PET-MAD-S 1.6 (machine-learned potential) predicts that γ-CsPbI$_3$ has a volume of the unit cell of 922.2 Å³ and a number of atoms in the cell of 20.